First-principles data

r2SCAN+rVV10 predicts that triclinic Ge₄Se₃S [P-1] has a crystal density of 5.04 g cm⁻³, an energy above the convex hull of competing phases of 31 meV atom⁻¹ and a cohesion energy of 3.65 eV/atom.
r2SCAN+rVV10 gives cubic Cd₇ZnTe₈ (cadmium zinc telluride) [F-43m] a crystal density of 5.76 g cm⁻³, an energy above the convex hull of competing phases of 7 meV atom⁻¹ and a cohesion energy of 2.45 eV/atom.